| formula | space group | case | method | remark | result |
|---|---|---|---|---|---|
| HfTiMo4 | F-43m | - | DFT-r2SCAN | - | states at the Fermi level 0.50 per eV per atom |
| Mn$_{3}$F$_{8}$·12H$_{2}$O | P$\bar{1}$, no. 2 | - | r2SCAN+U+rVV10 | - | elastic constant (C24) -2.2 GPa; elastic constant (C25) 1.1 GPa; elastic constant (C26) -4.7 GPa; elastic constant (C34) 7.1 GPa; elastic constant (C35) -3.7 GPa; elastic constant (C36) -4.7 GPa |
| AgSeS | P2/m | - | DFT-r2SCAN | - | colour CIELAB (L*) 62; colour CIELAB (a*) 7; colour CIELAB (b*) 29; colour CIELAB (C*) 30 |
| Ni$_{3}$MoO$_{10}$Te$_{2}$ | P2$_{1}$2$_{1}$2$_{1}$, no. 19 | - | r2SCAN+U | - | sizes of spin moments (with spin-orbit coupling, Ni) 1.69 μB |
| IrHoGe | Pnma, no. 62 | - | DFT-r2SCAN | - | field gradient Vzz (Ge) 4.36 ×10²¹ V/m²; field gradient's asymmetry (Ge) 0.51; quadrupole coupling size (Ge) 20.7 MHz; highest NQR line (Ge) 3.37 MHz |
| NiCo$_{5}$Sc$_{2}$B$_{4}$ | Cmmm, no. 65 | - | r2SCAN+rVV10 | - | calculated band gap 0.0 eV |
| InZnY$_{2}$ | P4/mmm, no. 123 | - | DFT-PBEsol | - | volume 24 Å³ per atom |
| TaSc$_{6}$SbO$_{2}$ | Fm$\bar{3}$m, no. 225 | - | r2SCAN+rVV10 | - | density of states within about 0.2 eV of the Fermi level 1.171 states/eV per atom |
| MnTe | F$\bar{4}$3m, no. 216 | +0.75% biaxial strain in the (111) plane | DFT-PBEsol | - | net magnetic moment 2.4 μB per atom |
| MoYO$_{3}$ | Pnma, no. 62 | (1 0 0) slab | band alignment (HSE06, as a correction to r2SCAN) | about 0.5 eV less on a face of like energy | barrier for holes from InP by HSE06 -1.39 eV; limiting barrier from InP by HSE06 at the most stable face -1.39 eV |
| InN (11$\bar{2}$0)/KCl (110) stack | - | - | r2SCAN+rVV10 with HSE06 band edges | - | valence offset (film less substrate) 2.55 eV; conduction offset (film less substrate) -3.36 eV |
| YNi2Ir3 | P6/mmm | - | DFT-r2SCAN | - | mean Bader charge (Y) 1.88 e; mean Bader charge (Ni) 0.02 e; mean Bader charge (Ir) -0.64 e |
| UCu$_{4}$Ba$_{2}$Se$_{6}$ | P2$_{1}$/c, no. 14 | - | DFT-r2SCAN | - | formation energy -1.2 eV per atom |
| ZnSc$_{2}$S | Cmcm, no. 63 | - | DFT-r2SCAN | - | nearest neighbours (Sc–S) 2.52 Å; nearest neighbours (Zn–Zn) 2.55 Å |
| K4H3Cl | Cmmm | - | r2SCAN+rVV10 | - | electron density of states mass 0.90 m_e; effective density of conduction states at 300 K 2.1e+19 per cm³; distance to the next conduction band 0.51 eV; hole mass 3.0 m_e; hole density of states mass 6.4 m_e; effective density of valence states at 300 K 4.1e+20 per cm³ |
| GaV$_{2}$Si | P6$_{3}$/mmc, no. 194 | - | PET-OMAD-S (machine-learned potential) | - | bulk modulus 129 GPa |